DFT results

crystal; space group; functional; result
BaMnCuP2; P42/mmc; DFT (r2SCAN); total magnetic moment per atom 0.80 Bohr magnetons per atom
thortveitite-type Co2P2O7; -; r2SCAN+U; total magnetic moment per atom 0.00 Bohr magnetons per atom
KBa2Pt; P3m1; r2SCAN+rVV10; "mass density 4.02 g/cm3; cohesive energy of the solid 3.35 eV atom⁻¹; DOS at EF 0.59 per eV per atom"
2H-MoSeS; P63mc; r2SCAN+D4; formation energy from the elements -0.87 eV atom⁻¹